DFT results

## monoclinic bismuth aluminum oxide BiAlO3 (space group Cm)
MACE-MPA-0 (machine-learned potential) results
volume of the conventional unit cell (20 atoms): 270.0 Å³

## hcp Zr
PET-OMAD-S (machine-learned potential) results
volume of the conventional unit cell: 44.91 Å³
number of atoms in the cell: 2

## HfTi3Se8 (space group C2/m)
GFN1-xTB (tight binding) results
remark: doubtful: it relaxed to a cell whose proportions differ from the given one's by over 8%
volume of the conventional unit cell: 490.0 Å³
number of formula units Z: 2

## rhombohedral Mg2LaSbO6 (space group R3)
HSE06 results
volume of the conventional unit cell (hexagonal axes, Z = 3): 364.4 Å³

## OsPt5 (space group Cmmm)
r²SCAN results
volume of the conventional unit cell (12 atoms): 180.7 Å³

## rhombohedral Sb3AsTe3 (space group R-3m)
r2SCAN+D4 results
volume of the conventional unit cell (hexagonal axes, 42 atoms): 1292 Å³
volume per atom: 30.75 Å³

## stannite Cu2ZnGeSe4
PBEsol results
volume of the conventional unit cell: 342.3 Å³
number of atoms in the cell: 16

## monoclinic InAl4As3Sb2 (space group Cm)
r²SCAN results
volume of the conventional unit cell: 526.8 Å³
number of atoms in the cell: 20

## tetragonal Nb4CoIr3 intermetallic (space group I4/mmm)
HSE12s results
volume of the conventional unit cell: 243.6 Å³
number of formula units Z: 2
volume per atom: 15.22 Å³

## rhombohedral ErFe3(BO3)4 (space group R32)
r2SCAN+U results
volume of the conventional unit cell (hexagonal axes): 594.6 Å³
number of atoms in the cell: 60
volume per atom: 9.910 Å³

## HoRuGe (space group Pnma)
r²SCAN results
volume of the conventional unit cell (12 atoms): 219.8 Å³

## monoclinic rubidium tungsten oxide Rb3W2O8 (space group C2/c)
r²SCAN results
volume of the conventional unit cell: 1038 Å³
number of formula units Z: 4

## Hf8Si (space group I4/mmm)
HSE12 results
volume of the conventional unit cell (Z = 2): 387.3 Å³

## α-ThSi2-type LaSi2 (space group I41/amd)
SCAN results
volume of the conventional unit cell (Z = 4): 260.3 Å³

## rhombohedral thallium bismuth selenide TlBiSe2 (space group R-3m)
PET-OMat-S (machine-learned potential) results
volume of the conventional unit cell (hexagonal axes): 368.6 Å³
number of formula units Z: 3

## tetragonal ZrNbPt6 intermetallic (space group P4/mmm)
r²SCAN results
volume of the conventional unit cell (8 atoms): 127.8 Å³

## hexagonal hafnium sulfide Hf4S5 (space group P63/mmc)
r2SCAN+rVV10 results
volume of the conventional unit cell (Z = 2): 331.4 Å³

## orthorhombic bismuth cobalt manganese oxide BiCoMn2O6 (space group Pmc21)
r2SCAN+U+rVV10 results
volume of the conventional unit cell (40 atoms): 439.2 Å³

## orthorhombic SrCaTiSnO6 (space group Pmmm)
rigid-ion Morse (force field) results
volume of the conventional unit cell: 124.5 Å³
number of atoms in the cell: 10

## AuAg6 (space group R-3m)
OFR2 results
volume of the conventional unit cell (hexagonal axes, Z = 3): 356.0 Å³
volume per atom: 16.95 Å³

## rhombohedral yttrium indium selenide YInSe3 (space group R3m)
rVV10 results
volume of the conventional unit cell (hexagonal axes): 442.4 Å³
number of atoms in the cell: 15
volume per atom: 29.49 Å³

## GaAlAs2 (space group P4/mmm)
LDA results
volume of the conventional unit cell: 73.43 Å³
number of atoms in the cell: 4

## tetragonal nickel silver selenide Ni5AgSe (space group P4/mmm)
HSE06 results
volume of the conventional unit cell: 88.51 Å³
number of atoms in the cell: 7

## monoclinic PbSb2O6 (space group C2/m)
PBEsol results
volume of the conventional unit cell: 274.8 Å³
number of atoms in the cell: 18

## Sr4AuGa (space group P4/mmm)
r2SCAN+rVV10 results
volume of the conventional unit cell (6 atoms): 216.4 Å³

## monoclinic C6H4S4 (space group P21/c)
r2SCAN+rVV10 results
volume of the conventional unit cell: 754.3 Å³
number of atoms in the cell: 56

## cubic Ba3SrSc2Os2O12 (space group Pn-3m)
r²SCAN results
volume of the conventional unit cell (40 atoms): 535.2 Å³

## Ba8Rh3Se (space group R-3m)
r2SCAN+rVV10 results
volume of the conventional unit cell (hexagonal axes, Z = 3): 1567 Å³

## triclinic rubidium mercury technetium bromide RbHg2TcBr8 (space group P-1)
r2SCAN+rVV10 results
volume of the conventional unit cell (Z = 1): 373.3 Å³

## 1T-PdSe2
rev-vdW-DF2 results
volume of the conventional unit cell (Z = 1): 59.69 Å³

## CaAl2C2 (space group P-3m1)
r²SCAN results
volume of the conventional unit cell (Z = 1): 64.60 Å³

## cubic MnGa12 intermetallic (space group Im-3m)
r²SCAN results
volume of the conventional unit cell (Z = 2): 458.4 Å³